Simulation summary

Within r²SCAN+U and HSE06, triclinic Mg4FeO5 in P-1 is found to have an electronic part of the relative permittivity (εel) of 3.29, an ionic dielectric constant of 7.56, a refractive index of 1.81, an optical anisotropy Δn of 0.014, a normal-incidence reflectivity from ε∞ of 0.084 and an electronic contribution to the polarizability of 9.81 Å³ per formula unit.
Fe4Ti2O9 in P1 was studied in r²SCAN+U, where its bulk modulus K equals 191 GPa.
tetragonal ordered ZnSn0.5Si0.5P2 in I-4 was studied in r²SCAN with spin–orbit coupling, where its intrinsic Seebeck coefficient along the a axis at 900 K equals 108 μV/K and its Seebeck tensor component Scc at 900 K without doping equals 102 μV/K.
Within r²SCAN, tetragonal Y4ThN5 in I4/m is found to have a density ρ of 7.16 g/cm³, a decomposition energy ΔEd (compound minus competing phases) of 3 meV per atom, an E_coh of 6.55 eV per atom and a N(EF) of 0.15 per eV per atom.
YPtAsO in P4/nmm was studied in r²SCAN, where its intraband plasma frequency equals 4.08 eV, its Fermi velocity vF (rms) equals 5.41 ×10⁵ m/s, its ρ0 × λ equals 16.3 ×10⁻¹⁶ Ω m², its minimum plasma frequency equals 0.76 eV, its largest principal plasma frequency equals 4.97 eV and its ρλ product along the best axis equals 11.0 ×10⁻¹⁶ Ω m².
A pair made of a substitutional Ge atom and a substitutional Au atom (GeSi–AuSi) in silicon was studied in HSE (remark: shallow levels aren't counted), where its highest stable charge state q_max equals 1 e and its lowest stable charge state equals -1 e.
tetragonal Ga2TeSe2 in I4_1md was studied in r²SCAN with spin–orbit coupling, where its intrinsic Seebeck coefficient along the a axis at 900 K equals -657 μV/K and its Seebeck tensor component Scc at 900 K without doping equals -754 μV/K.
A sheet of monoclinic ordered Hf0.5Zr0.25Ti0.25Se2 in C2/m (3 layers) was studied in HSE12s, where its calculated band gap equals 0.8 eV.
trigonal Hf6NO in P-3 was studied in r²SCAN, where its atomic volume equals 17 Å³ per atom.
Within r²SCAN, Rh2PdB2 in Cc is found to have a bulk modulus K of 215 GPa.
Within r²SCAN shifted to the HSE06 gap, monoclinic K3PO3Se in P2_1/m is found to have a n at 589 nm along the indicatrix axis 47° from the crystallographic c axis of 1.69, a real part of the refractive index for E ∥ b at 589 nm of 1.70 and a refractive index at 589 nm for light polarized at 33° to a of 1.82.
Within GGA-PBEsol, orthorhombic Cd3MoN4 in Pmn2_1 is found to have a lowest zone-center optical phonon frequency (negative if imaginary) of 60.96 cm-1.
Within PET-OMAD-S (machine-learned potential), tetragonal YPd3P in I4mm is found to have a lowest zone-center optical phonon frequency (negative if imaginary) of 103.0 cm-1.
monoclinic ordered Zr0.5Ti0.5S2 in C2/m was studied in r²SCAN+rVV10 shifted to the HSE06 gap, where its calculated onset energy in excess of the band gap Eg equals 0.36 eV, its photon energy hν at the 10 per micron onset of direct absorption equals 1.85 eV, its 589 nm absorption coefficient due to k-conserving transitions equals 20 per μm and its η_max of an ideal 0.5 μm thick solar cell (direct transitions only) equals 24.5 %.
Within r²SCAN+rVV10 shifted to the HSE06 gap, monoclinic BaYBSe4 in P2_1/m is found to have a n at 589 nm along the indicatrix axis 53° from the crystallographic c axis of 2.62, a real part of the refractive index for E ∥ b at 589 nm of 2.66 and a refractive index at 589 nm for light polarized at 34° to a of 2.71.
Within r²SCAN with spin–orbit coupling, tetragonal Hf2FePdBi2 in I-42d is found to have a valence-band spin splitting Δv of 0.00 meV, a linear spin-splitting coefficient for holes of 0.08 eV Å and a conduction-band spin splitting of 0.00 meV.
the (110) cubic In4GeS4 surface in Pa-3 was studied in r²SCAN, where its γ_surf equals 0.7 J/m^2.
rhombohedral CaMg2Pd4Sn in R-3m was studied in r²SCAN, where its orbital-resolved DOS at EF for Ca 3d (eV⁻¹ per Ca atom) equals 0.27, its orbital-resolved DOS at EF for Pd 4d (eV⁻¹ per Pd atom) equals 0.18, its orbital-resolved DOS at EF for Sn 5s (eV⁻¹ per Sn atom) equals 0.056 and its orbital-resolved DOS at EF for Sn 5p (eV⁻¹ per Sn atom) equals 0.54.
Within r²SCAN+U, tetragonal FeTiWO6 in P4_2nm is found to have a max. atomic-sphere spin moment ms of 3.47 μB and a min E(other magnetic orders) − min E(altermagnetic orders) of -4.2 meV per magnetic atom.
A Se antisite on the Zn site (SeZn) in cubic ZnBe3Se4 in P-43m was studied in HSE (remark: further charges may be stable), where its trap level Et − Ev (2+/+) equals 0.40 eV, its trap depth Ec − Et (2+/+) equals 3.16 eV, its trap level Et − Ev (+/0) equals 0.96 eV, its trap depth Ec − Et (+/0) equals 2.60 eV, its trap level Et − Ev (0/2−) equals 2.25 eV and its trap depth Ec − Et (0/2−) equals 1.31 eV.
Within r²SCAN, a dilute Y solute on Ti's site in AlB2-type TiB2 in P6/mmm is found to have a ΔH_sol at saturation of 1.43 eV, a volume change of 10.0 Å³ per solute atom and an E_bind of the solute with its most strongly bound neighboring vacancy of 0.14 eV.
Within r²SCAN, orthorhombic V6CuAg3 in Amm2 is found to have an atomic volume of 14 Å³ per atom.
tetragonal Fe5RhIr2 in I4/mmm was studied in r²SCAN, where its λ at the reflectance dip equals 660 nm and its reflectance at the dip minimum equals 52 %.
cubic ReNi7 in Fm-3m was studied in r²SCAN (remark: doubtful), where its bulk modulus K equals 239 GPa.